Calculated properties

When Ba6Zn5Ga (Cmmm) is calculated with r2SCAN, the plasma frequency ωp is 3.60 eV, the rms Fermi velocity ⟨v_F²⟩^(1/2) is 5.10 ×10⁵ m/s, the λ × ρ0 is 20.2 ×10⁻¹⁶ Ω m², the ωp,min is 3.21 eV, the ωp,max is 3.88 eV and the product of resistivity and electron mean free path along the most favourable axis is 17.5 ×10⁻¹⁶ Ω m². We ran r2SCAN on Sr2Ni3CuSb4 (P-4m2) and found that its plasma frequency ωp is 3.90 eV, its rms Fermi velocity ⟨v_F²⟩^(1/2) is 5.05 ×10⁵ m/s, its λ × ρ0 is 17.5 ×10⁻¹⁶ Ω m², its ωp,min is 3.18 eV, its ωp,max is 4.22 eV and its product of resistivity and electron mean free path along the most favourable axis is 15.0 ×10⁻¹⁶ Ω m². When Mg3AuZn (Imma) is calculated with r2SCAN, the plasma frequency ωp is 4.79 eV, the rms Fermi velocity ⟨v_F²⟩^(1/2) is 7.07 ×10⁵ m/s, the λ × ρ0 is 16.3 ×10⁻¹⁶ Ω m², the ωp,min is 4.15 eV, the ωp,max is 5.75 eV and the product of resistivity and electron mean free path along the most favourable axis is 11.8 ×10⁻¹⁶ Ω m². We ran r2SCAN on SrPd12 (I4/mmm) and found that its plasma frequency ωp is 3.22 eV, its rms Fermi velocity ⟨v_F²⟩^(1/2) is 2.06 ×10⁵ m/s, its λ × ρ0 is 11.8 ×10⁻¹⁶ Ω m², its ωp,min is 2.96 eV, its ωp,max is 3.68 eV and its product of resistivity and electron mean free path along the most favourable axis is 9.43 ×10⁻¹⁶ Ω m². When CrPdPt3 (C2/m) is calculated with r2SCAN, the plasma frequency ωp is 2.94 eV, the rms Fermi velocity ⟨v_F²⟩^(1/2) is 2.33 ×10⁵ m/s, the λ × ρ0 is 15.3 ×10⁻¹⁶ Ω m², the ωp,min is 2.53 eV, the ωp,max is 3.27 eV and the product of resistivity and electron mean free path along the most favourable axis is 12.7 ×10⁻¹⁶ Ω m². When Ba5Rh2Ag (I4/mcm) is calculated with r2SCAN, the plasma frequency ωp is 2.04 eV, the rms Fermi velocity ⟨v_F²⟩^(1/2) is 2.55 ×10⁵ m/s, the λ × ρ0 is 33.8 ×10⁻¹⁶ Ω m², the ωp,min is 1.86 eV, the ωp,max is 2.35 eV and the product of resistivity and electron mean free path along the most favourable axis is 27.8 ×10⁻¹⁶ Ω m². When ScHfZr2O (P4/mmm) is calculated with r2SCAN, the plasma frequency ωp is 4.10 eV, the rms Fermi velocity ⟨v_F²⟩^(1/2) is 3.49 ×10⁵ m/s, the λ × ρ0 is 10.9 ×10⁻¹⁶ Ω m², the ωp,min is 3.76 eV, the ωp,max is 4.26 eV and the product of resistivity and electron mean free path along the most favourable axis is 10.4 ×10⁻¹⁶ Ω m². We ran r2SCAN on CrNi2Zn (P4/mmm) and found that its plasma frequency ωp is 3.25 eV, its rms Fermi velocity ⟨v_F²⟩^(1/2) is 2.69 ×10⁵ m/s, its λ × ρ0 is 16.3 ×10⁻¹⁶ Ω m², its ωp,min is 3.21 eV, its ωp,max is 3.27 eV and its product of resistivity and electron mean free path along the most favourable axis is 14.5 ×10⁻¹⁶ Ω m². When TaCoIrZn (F-43m) is calculated with r2SCAN, the plasma frequency ωp is 3.02 eV, the rms Fermi velocity ⟨v_F²⟩^(1/2) is 4.00 ×10⁵ m/s and the λ × ρ0 is 23.1 ×10⁻¹⁶ Ω m². When FePd5Pt6 (Cmmm) is calculated with r2SCAN, the plasma frequency ωp is 5.55 eV, the rms Fermi velocity ⟨v_F²⟩^(1/2) is 4.32 ×10⁵ m/s, the λ × ρ0 is 8.40 ×10⁻¹⁶ Ω m², the ωp,min is 5.07 eV, the ωp,max is 5.94 eV and the product of resistivity and electron mean free path along the most favourable axis is 7.35 ×10⁻¹⁶ Ω m². We ran r2SCAN on BiTi8O7 (Cmmm) and found that its plasma frequency ωp is 2.41 eV, its rms Fermi velocity ⟨v_F²⟩^(1/2) is 2.50 ×10⁵ m/s, its λ × ρ0 is 23.8 ×10⁻¹⁶ Ω m², its ωp,min is 1.43 eV, its ωp,max is 2.97 eV and its product of resistivity and electron mean free path along the most favourable axis is 15.3 ×10⁻¹⁶ Ω m². When TaNb12In3 (Pmmm) is calculated with r2SCAN, the plasma frequency ωp is 2.82 eV, the rms Fermi velocity ⟨v_F²⟩^(1/2) is 2.31 ×10⁵ m/s, the λ × ρ0 is 15.8 ×10⁻¹⁶ Ω m², the ωp,min is 2.69 eV, the ωp,max is 2.92 eV and the product of resistivity and electron mean free path along the most favourable axis is 14.7 ×10⁻¹⁶ Ω m².